## Cs$_{3}$Rb$_{3}$CdBr$_{8}$ (cesium rubidium cadmium bromide) (#166)
r2SCAN+rVV10 results
V/N: 44.1 Å3/atom